Calculated properties

compound & symmetry & system & theory & transition level above valence band (0/-2) [eV] & transition level below conduction band (0/-2) [eV] \\
\hline
Sr$_{3}$CaO$_{4}$ & Cmmm, orthorhombic & O self-interstitial (O$_{i}$) & r2SCAN with HSE06 band edges & 2.97 & 1.84 \\